Compound; Symmetry; Functional; K_0 [GPa]
Sr3Pd2Ge4; C2/m; r²SCAN; 62
Pd2GaAs; Pmn21; r²SCAN; 134
Cd6S3Se2Te; P1, triclinic; PET-MAD-S 1.6 (machine-learned potential); 51
Ag5Al5Y2; Pmmm, orthorhombic; r²SCAN; 99